Calculated properties

When CdHg4S2Se3 in No. 119 is calculated with Stillinger-Weber (force field), the cell volume is 536.8 Å³ and the number of atoms in the cell is 20.